{"formula": "V4MnGa", "sg": "P4/mmm", "xc": "DFT (r2SCAN)", "⟨μ_spin(Mn)⟩ including induced moments [μ_B]": 3.05}
{"formula": "perovskite-type YRh3B", "sg": "Pm-3m", "xc": "DFT (r2SCAN)", "mean atoms-in-molecules (AIM) basin volume for Y [Å^3]": 13.3, "mean atoms-in-molecules (AIM) basin volume for Rh [Å^3]": 17.6, "mean atoms-in-molecules (AIM) basin volume for B [Å^3]": 6.6}
{"formula": "SrOs2O6", "sg": "P-31m", "case": "under biaxial strain of +1.5% in the (0001) plane", "xc": "r2SCANh", "E(ε) − E(0) [meV atom⁻¹]": 5.572, "mean biaxial stress (tension positive) [GPa]": 4.400}
{"formula": "Hf3N", "sg": "R-3c", "xc": "DFT (r2SCAN)", "calculated band gap [eV]": 0.00}
{"formula": "Mg2TiZn3", "sg": "P4/mmm", "xc": "DFT (r2SCAN)", "Ti 3d projected DOS at the Fermi level (states/eV per Ti atom)": 1.34, "Zn 3d projected DOS at the Fermi level (states/eV per Zn atom)": 0.009}
{"formula": "LaY2As3", "sg": "P-3m1", "xc": "r2SCAN+rVV10", "optical reflectivity R at 450 nm [%]": 34, "optical reflectivity R at 550 nm [%]": 34, "optical reflectivity R at 633 nm [%]": 36, "optical reflectivity R at 650 nm [%]": 36}
{"formula": "Mg2HfN2", "sg": "R-3m", "case": "spin-orbit: if heavy", "xc": "Ziman's formula (on r2SCAN's electron-phonon coupling, with PBEsol's spin-orbit correction)", "d ln ρ_e-ph/dT at T = 300 K (r2SCAN, SOC-corrected where applicable) [% per K]": 0.482}
{"formula": "InTe", "sg": "Pm-3m", "xc": "r2SCAN+rVV10", "shear modulus of elasticity [GPa]": 6, "Young's modulus (Y) [GPa]": 18}